First-principles data

Formula & Symmetry & Case & Functional & Remark & Result \\
\hline
CdHgZn2Te4 & Pm & - & PBEsol+D3(BJ) & - & m$_{h}$* (harmonic average over directions) 0.091 m_e \\
BiO$_{6}$SbSr$_{2}$ & R$\bar{3}$ & at a pressure of 4 GPa & PBEsol & - & m$_{h}$* (harmonic average over directions) 1.141 m_e \\
Ca$_{3}$NP$_{2}$Sc & Immm & - & r²SCAN+rVV10 & - & m$_{h}$* (harmonic average over directions) 0.265 m_e \\
HfO$_{6}$Si$_{2}$ & C222 & at a pressure of 5 GPa & r²SCAN & doubtful & m$_{h}$* (harmonic average over directions) 1.778 m_e \\
HKSZn & R$\bar{3}$m & - & r²SCAN+D3(BJ)-ATM+SOC & - & m$_{h}$* (harmonic average over directions) 0.785 m_e \\
BeGe$_{2}$MgP$_{4}$ & I$\bar{4}$ & - & r²SCAN & - & m$_{h}$* (harmonic average over directions) 0.319 m_e \\
InO$_{4}$P & I4$_{1}$/amd & - & PBEsol & doubtful: two programs disagree under PBEsol & m$_{h}$* (harmonic average over directions) 3.431 m_e \\
F$_{2}$O$_{9}$Pb$_{2}$Ti$_{4}$ & C2/m & (010) in-plane biaxial strain of -2% & GLLB-SC & - & m$_{h}$* (harmonic average over directions) 1.803 m_e \\
Al3Sc2In2N7 & I4/mmm & +1.5% biaxial strain in the (001) plane & PBEsol & - & m$_{h}$* (harmonic average over directions) 0.585 m_e; energy relative to the unstrained structure 4.956 meV atom⁻¹; mean in-plane normal stress in the tension-positive convention 5.017 GPa \\
Cs2ScBiTe4 & P2/m & - & HSE06 & doubtful & m$_{h}$* (harmonic average over directions) 0.340 m_e \\
Cs$_{2}$LuScTe$_{4}$ & R$\bar{3}$m & periodic 1/1 multilayer & PBEsol & - & m$_{h}$* (harmonic average over directions) 0.288 m_e \\
BeMgTe$_{4}$Zn$_{2}$ & P3m1 & - & HLE17 & - & m$_{h}$* (harmonic average over directions) 0.437 m_e \\
BaClPSr & P3m1 & - & mTASK & doubtful & m$_{h}$* (harmonic average over directions) 3.094 m_e \\
α-AgAlO$_{2}$ & - & - & r²SCAN & doubtful & m$_{h}$* (harmonic average over directions) 1.172 m_e \\
LiNbO3-type MgTiO3 & R3c & - & r²SCAN & - & m$_{h}$* (harmonic average over directions) 1.980 m_e \\
YNi2TaO6 & R3 & - & TASK & doubtful & m$_{h}$* (harmonic average over directions) 7.532 m_e \\